We ran DFT (r2SCAN) on Ir$_{7}$Pt (No. 225) and found that its states at the Fermi level per eV per atom of its element (Ir 5d) is 0.98 and its states at the Fermi level per eV per atom of its element (Pt 5d) is 0.81.

When Ge$_{4}$S$_{2}$SeTe (No. 8) is calculated with DFT (r2SCAN) (remark: doubtful: it relaxed to a cell whose proportions differ from the given one's by over 8%), the lowest optical phonon at the zone centre (negative if imaginary) is 54.55 cm⁻¹, the mean electronic relative permittivity is 17.76 and the long-wavelength refractive index (mean over directions) is 4.215.

When Pb$_{3}$GeSSe$_{3}$ (No. 8) is calculated with PET-MAD-S 1.6 (machine-learned potential), the lowest optical phonon at the zone centre (negative if imaginary) is -35.83 cm⁻¹.

We ran r2SCAN+rVV10 on Mo (110)/NbC (110) (rock salt type) and found that its work of separation is 4.84 J/m², its work of adhesion (at most twice the metal's surface energy) is 4.84 J/m², its contact angle is 64 degrees and its spacing is 1.48 Å.

When Nb$_{5}$Si$_{2}$P (No. 140) is calculated with DFT (r2SCAN), the field gradient Vzz (Si) is 2.11 ×10²¹ V/m², the field gradient's asymmetry (Si) is 0.62, the field gradient Vzz (P) is 2.55 ×10²¹ V/m² and the field gradient's asymmetry (P) is 0.00.

We ran DFT (r2SCAN) on Sr$_{2}$CaGa (No. 123) and found that its quadrupole coupling size (Ca) is 0.478 MHz, its highest NQR line (Ca) is 0.102 MHz, its field gradient Vzz (Ga) is -2.23 ×10²¹ V/m², its field gradient's asymmetry (Ga) is 0.00, its quadrupole coupling size (Ga) is 9.24 MHz and its highest NQR line (Ga) is 4.62 MHz.

When the (001) surface of Sr4Hf3SnO12 (P-1) (ending in 2 O over HfSn, from the bulk band edges) is calculated with DFT (r2SCAN), the surface electron affinity is 1.15 eV.

When CeTaO$_{4}$ (No. 88) is calculated with r2SCAN+U, the hole mass (in the ab plane) is 24 m_e and the hole mass (along c) is 22 m_e.

When Ca$_{4}$N$_{2}$S (No. 62) (carriers: holes) is calculated with HSE06 with spin-orbit coupling where it matters, averaged at 300 K, over all directions, the mean hole mass in HSE06 is 1.76 mₑ.

When a Se self-interstitial in zinc-blende ZnSe is calculated with r2SCAN with HSE06 band edges, the zero phonon line (electron capture at charge +1) is 1.93 eV, the relaxation energy (electron capture at charge +1) is 0.24 eV, the mean phonon energy (electron capture at charge +1) is 25 meV, the lower bound on the Huang Rhys factor (electron capture at charge +1) is 9.7, the classical barrier to nonradiative capture (electron capture at charge +1) is 2.96 eV and the emission peak if radiative (electron capture at charge +1) is 1.69 eV.

We ran r2SCAN shifted to the HSE06 gap on PrV$_{2}$O$_{6}$(IO$_{3}$) (No. 57) and found that its refractive index at long wavelengths is 2.08, its electronic permittivity is 4.32, its refractive index at 589 nm is 2.15, its birefringence at long wavelengths is 0.074, its birefringence at 589 nm is 0.076 and its Abbe number is 22.

When Ag$_{2}$Al (No. 10) is calculated with MS0 (remark: doubtful: it relaxed to a cell whose proportions differ from the given one's by over 8%), the volume is 16.1 Å³ per atom.

When Pd$_{3}$Cd$_{2}$In$_{2}$ (No. 166) is calculated with DFT (r2SCAN), the plasma frequency is 6.00 eV, the rms Fermi velocity is 9.30 ×10⁵ m/s, the resistivity times mean free path is 13.4 ×10⁻¹⁶ Ω m², the lowest plasma frequency is 4.78 eV, the highest plasma frequency is 6.53 eV and the resistivity times mean free path along best axis is 11.7 ×10⁻¹⁶ Ω m².

When K$_{2}$SrNb$_{2}$O$_{7}$ (No. 139) is calculated with DFT (PBEsol), the mean electronic relative permittivity is 4.586, the long-wavelength refractive index (mean over directions) is 2.141 and the lowest optical phonon at the zone centre (negative if imaginary) is -33.58 cm⁻¹.

When TaCrAlC (No. 186) is calculated with PET-OMat-S (machine-learned potential), the volume is 13.0 Å³ per atom.

We ran TASK on CaMnBr$_{6}$ (No. 5) and found that its largest spin moment on one atom is 3.613 μB.

We ran DFT (r2SCAN) on the (101) surface plane of CaSiP$_{2}$ (No. 122) (terminated by a half layer of P, with Ca beneath) and found that its empty surface states below conduction bottom is 0.75 eV and its tensile surface stress averaged over directions is 0.0 N/m.

We ran DFT (r2SCAN) on Ca$_{2}$AgGe$_{2}$Si (No. 69) and found that its interband ε2 (0.5 eV) is 13, its interband ε2 (0.75 eV) is 20, its interband ε2 (1 eV) is 17, its interband ε2 (1.25 eV) is 11, its interband ε2 (1.5 eV) is 7.7 and its interband ε2 (2 eV) is 14.

We ran SevenNet-0 (machine-learned potential) on CeZnIn (P63/mmc) (+1.5% biaxial strain in the (11-20) plane) and found that its volume is 23.7 Å³ per atom.

When the cubic InAs (110)/cubic CdSe (110) heterojunction, lattice match 2 is calculated with r2SCAN+rVV10 with HSE06 band edges (remark: this method missed its lab check), the valence offset (film less substrate) is 0.89 eV and the conduction offset (film less substrate) is -0.21 eV.

When monoclinic HfO$_{2}$ (No. 14) is calculated with DD-r2SCANH with spin-orbit coupling, the calculated band gap is 6.54 eV. As measured, it has a band gap of 5.7 eV (monoclinic).

When NaP$_{5}$ (No. 62) is calculated with DFT (r2SCAN) (remark: has imaginary modes), the electronic permittivity is 8.62, the refractive index is 2.94, the birefringence is 0.359, the reflectance below the gap is 0.242, the electronic polarisability is 21.7 Å³ per formula unit and the highest polar longitudinal frequency is 489 cm-1.

We ran DFT (r2SCAN) on Mg$_{2}$Al$_{3}$CrS$_{8}$ (No. 166) and found that its density is 2.76 g/cm³, its energy above competing phases is 12 meV/atom and its cohesive energy is 4.30 eV/atom.

We ran r2SCAN+rVV10 shifted to the HSE06 gap on SrYAgTe2S (Cmcm) and found that its refractive index at long wavelengths is 2.74, its electronic permittivity is 7.52, its refractive index at 589 nm is 3.14, its birefringence at long wavelengths is 0.114, its birefringence at 589 nm is 0.345 and its onset of direct absorption at 1 per μm is 2.14 eV.